{"compound": "tetratitanium heptaoxide", "space_group": "P-1", "method": "revPBE", "remark": "in its own antiferromagnetic order", "total magnetic moment [μB per formula unit]": 0.00}
{"compound": "Pt6ScZr", "space_group": "Fm-3m", "method": "DFT (r2SCAN)", "magnetic moment [μB/formula unit]": 0.00}
{"compound": "PbSe2Ta", "space_group": "P-6m2", "method": "PBE+D3", "total magnetic moment per formula unit [μB]": 0.00}
{"compound": "dichromium pentafluoride", "space_group": "C2/c", "method": "r²SCAN+U", "total magnetic moment per formula unit [μB]": 0.00}
{"compound": "NaCrSe2", "space_group": "R-3m", "method": "r²SCAN+rVV10", "total magnetic moment [μB/formula unit]": 3.0}
{"compound": "AgGdPb", "space_group": "P63/mmc", "method": "DFT (PBE)", "remark": "another spin order may be lower", "total magnetic moment [μB per formula unit]": 7.31}
{"compound": "CsBi2CuS4", "space_group": "R3m", "method": "r²SCAN+rVV10", "magnetic moment [μB per formula unit]": 0.00}
{"compound": "lead molybdenum oxide", "space_group": "Pmn21", "method": "DFT (r2SCAN)", "total magnetic moment [μB per formula unit]": 0.00}
{"compound": "Lu2O7Pb4", "space_group": "P21", "method": "DFT (r2SCAN)", "total spin moment per formula unit [μB]": 0.00}
{"compound": "thallium monofluoride", "space_group": "Pbcm", "method": "hybrid DFT (HSE06)", "net moment [μB/formula unit]": 0.00}
{"compound": "NiP3W2", "space_group": "C2/m", "method": "DFT (PBE)", "net moment [μB/formula unit]": 0.00}
{"compound": "Cs2N4ReY", "space_group": "Pmn21", "method": "DFT (r2SCAN)", "total magnetic moment [μB/formula unit]": 0.00}
{"compound": "CsNi6In4Sb4", "space_group": "P6/mmm", "method": "r²SCAN+rVV10", "net moment [μB/formula unit]": 0.00}
{"compound": "Cs2NaTiBr6", "space_group": "Fm-3m", "method": "hybrid DFT (HSE06)", "remark": "other calculations of this phase find no net moment", "magnetic moment per formula unit [μB]": 1.0}
{"compound": "C3CsMnN3", "space_group": "Fm-3m", "method": "DFT (r2SCAN)", "magnetic moment [μB per formula unit]": 1.00}
{"compound": "Co8Mo", "space_group": "I4/mmm", "method": "GAM", "remark": "doubtful", "magnetic moment [μB per formula unit]": 11.03}
{"compound": "HPd3Sn", "space_group": "Pm-3m", "method": "DFT (r2SCAN)", "net moment [μB per formula unit]": 0.00}
{"compound": "Ba4HgSi", "space_group": "I4", "method": "DFT (PBEsol)", "magnetic moment [μB/formula unit]": 0.00}
{"compound": "O6Pb2RuTi", "space_group": "Pmm2", "method": "DFT (r2SCAN)", "remark": "another spin order may be lower", "magnetic moment [μB/formula unit]": 2.03}
{"compound": "CuO3Sm", "space_group": "Pm-3m", "method": "DFT (PBEsol)", "remark": "another spin order may be lower", "total magnetic moment [μB per formula unit]": 4.90}
{"compound": "Ni2PdPt", "space_group": "R-3m", "method": "DFT (PBE)", "remark": "another spin order may be lower", "net moment per formula unit [μB]": 2.00}
{"compound": "Rb4HfO4", "space_group": "P-1", "method": "DFT (r2SCAN)", "magnetic moment per formula unit [μB]": 0.00}
{"compound": "Be3Al2Si5C8", "space_group": "R3m", "method": "DFT (LDA)", "total magnetic moment [μB/formula unit]": 0.00}
{"compound": "Sc2OsAu", "space_group": "Fm-3m", "method": "DFT (r2SCAN)", "magnetic moment [μB/formula unit]": 0.00}
{"compound": "C4CuTi2W3", "space_group": "P-6m2", "method": "DFT (r2SCAN)", "magnetic moment [μB/formula unit]": 0.00}
{"compound": "Ba2MoNbO6", "space_group": "Fm-3m", "method": "DFT (LDA)", "remark": "not the ground state", "magnetic moment [μB per formula unit]": 0.07}
{"compound": "MnAl2Si", "space_group": "P42/mnm", "method": "DFT (r2SCAN)", "total magnetic moment [μB/formula unit]": 0.00}
{"compound": "Tl3Sc2PaS6", "space_group": "C2/m", "method": "r²SCAN+rVV10", "total spin moment [μB per formula unit]": 1.24}
{"compound": "Rb4SSe", "space_group": "P4/mmm", "method": "r²SCAN+rVV10", "total spin moment [μB/formula unit]": 0.00}
{"compound": "MgO4Zn3", "space_group": "R3m", "method": "hybrid DFT (HSE06)", "magnetic moment [μB/formula unit]": 0.00}
{"compound": "zinc metasilicate", "space_group": "Ibam", "method": "hybrid DFT (HSE06)", "magnetic moment [μB/formula unit]": 0.00}
{"compound": "BiLi4Ni3O8", "space_group": "R-3m", "method": "PBE+U", "remark": "another spin order may be lower", "total spin moment [μB per formula unit]": 5.01}